Calculated properties

chalcopyrite zinc germanium arsenide [I-42d], vacant Ge site by r2SCAN with HSE06 band edges => number of unpaired electrons in the 0 charge state 0.00, number of unpaired electrons in the -2 charge state 0.00, number of unpaired electrons in the -3 charge state 1
calcium gallium germanide (Ca8GaGe2) [C2/m] by r²SCAN => elastic stiffness constant C44 25.3 GPa, elastic stiffness constant C55 13.6 GPa, elastic stiffness constant C66 27.3 GPa, elastic stiffness constant C15 -5.1 GPa, elastic stiffness constant C25 -3.9 GPa, elastic stiffness constant C35 -0.8 GPa
amorphous Sc2O3, Ge on Sc's site, mean over sites by HSE (remark: this method missed its lab check; a learned potential made the glass) => unrelaxed charge transition level from E_VBM, 0 → +1 in the 0 geometry 2.04 eV, Ec − E_vert(0→+1) 3.45 eV, unrelaxed charge transition level from E_VBM, 0 → -1 in the 0 geometry 4.70 eV, Ec − E_vert(0→-1) 0.79 eV, unrelaxed charge transition level from E_VBM, -1 → 0 in the -1 geometry 1.38 eV, Ec − E_vert(-1→0) 4.10 eV
strontium aluminum vanadium oxide (Sr3AlV2O9) [P-3m1] by r2SCAN+U => distance between the nearest vanadium and oxygen atoms 1.87 Å, distance between the nearest aluminum and oxygen atoms 1.91 Å, distance between the nearest strontium and oxygen atoms 2.69 Å
Fe2O14P4Pb [P-1] by r2SCAN+U => elastic stiffness constant C11 152 GPa, elastic stiffness constant C12 53.1 GPa, elastic stiffness constant C13 50.2 GPa, elastic stiffness constant C22 188 GPa, elastic stiffness constant C23 55.4 GPa, elastic stiffness constant C33 121 GPa
ordered ZnGe0.5Si0.5As2 [I-42m], at a temperature of 300 K by r²SCAN => phonon thermal conductivity 23 W/mK, isotopically pure lattice thermal conductivity 24 W/mK, κph with boundary scattering for 100 nm grains 8.6 W/mK, lattice thermal diffusivity 13 mm²/s, ρc_v 1.73 MJ/(m³ K), heat-capacity-weighted mean anharmonic linewidth relative to frequency (%) 0.58
chromium pentafluoride (CrF5) [Pbcm] by r2SCAN+U+rVV10 => gravimetric heat capacity at constant volume (298 K) 0.784 J/(g K)
barium iron oxide (Ba8Fe8O21) [P1] by r2SCAN+U => mean Bader effective charge QB of Ba 1.57 e, mean Bader effective charge QB of Fe 1.80 e, mean Bader effective charge QB of O -1.29 e
Pd7Ga3 [C2/m] by r²SCAN => shear modulus 55.0 GPa, Young's modulus of elasticity 149 GPa, Poisson's ratio (μ) 0.35, mass density 10.8 g cm⁻³, modulus of hydrostatic compression 167 GPa, universal anisotropic index 0.20
barium strontium magnesium arsenide (BaSrMgAs2) [Cmc2_1], hole-type charge carriers by r2SCAN + spin-orbit coupling => thermopower S with 1e+18 carriers/cm³ at 900 K 654 μV/K, thermopower S with 1e+19 carriers/cm³ at 900 K 461 μV/K, thermopower S with 1e+20 carriers/cm³ at 900 K 271 μV/K, thermopower S with 1e+21 carriers/cm³ at 900 K 111 μV/K
Dy3Co2Ge4 [C2/m] by r²SCAN (remark: 4f moments left out) => volume dependence of the magnetic moment, ∂ln m/∂ln V 2.00, modulus of hydrostatic compression 99.6 GPa
cesium neptunium sulfide (Cs4NpS4) [I-42m] by r2SCAN+rVV10 => S quadrupolar coupling constant CQ (absolute value) 5.77 MHz, highest zero-field quadrupole resonance frequency of the S nuclei 2.89 MHz
KCaH3 [Pnma] by r²SCAN => E_hull 34 meV/atom, cohesive energy per atom 2.47 eV per atom, mass density 1.56 g cm⁻³
rubidium metaarsenite (RbAsO2) [Pbcm] by r²SCAN => number of 4p electrons per rubidium atom in filled states 6.0, normalized first moment of the occupied Rb 4p projected density of states about the VBM -9.22 eV, number of 4s electrons per arsenic atom in filled states 1.3, normalized first moment of the occupied As 4s projected density of states about the VBM -6.84 eV, number of 4p electrons per arsenic atom in filled states 1.8, normalized first moment of the occupied As 4p projected density of states about the VBM -3.36 eV
scandium gallium oxide (ScGaO3) [Pcca] by r²SCAN => volume 12 Å3/atom
BaMg2Al2 [I4/mmm] by r²SCAN (remark: metallic, and in good metals electrons carry most of the heat) => K/μ 1.37, longitudinal sound velocity vL 5.18 km/s, shear-wave speed cs 3.15 km/s, Debye velocity 3.48 km/s, ΘD 343 K, lower limit of lattice thermal conductivity 0.70 W/mK
lead indium tin oxide (PbIn2SnO6) [R-3], under 3 GPa by r²SCAN => effective mass of electrons 0.31 mₑ
intermetallic NiCo6Al [P4/mmm] by WC => total magnetic moment per atom 1.2 Bohr magnetons per atom
yttrium iridium oxide (YIrO4) [P2_1/c], (10-1) face, top layer 2 O, then O, from the bulk band edges by HSE => conduction band minimum below the vacuum level 5.5 eV
bismuth indium niobium oxide (BiInNbO6) [P4_2nm] by r²SCAN => absorption cross section per unit volume of a small sphere in water from 400 to 700 nm 9.4 μm²/μm³, absorption cross section per unit volume of a small sphere in water from 700 to 1350 nm 11 μm²/μm³
TbRuSi [Pnma] by r²SCAN => volume 18 Å3/atom
La2Y2Si2O [I4/mmm] by r²SCAN => distance between the nearest yttrium and oxygen atoms 2.27 Å, distance between the nearest lanthanum and oxygen atoms 2.93 Å, distance between the nearest yttrium and silicon atoms 3.08 Å
Pr4SiTe3 [I4/mmm] by Meep, on r2SCAN => 365 nm extinction ratio as a wire-grid polarizer 16.1 dB, TM transmittance of the wire-grid polarizer at 365 nm 71 %
intermetallic Y2Zn3In3 [Pmmm] by r²SCAN => Fermi-level density of states 0.42 per eV per atom